1. FePtGe2 (Pmn21): r2SCAN meta-GGA maximum local moment m_max 2.48 μ_B, μ0M 0.00 T, modulus of the electron spin polarization P(EF) 0.0 %, min(E_non-FM) − EFM -51.4 meV per magnetic atom
2. rhombohedral Ba2MnO6Sb (R-3m, #166): r2SCAN+U maximum local moment m_max 4.19 μ_B, μ0M 0.00 T, min(E_non-FM) − EFM -19 meV per magnetic atom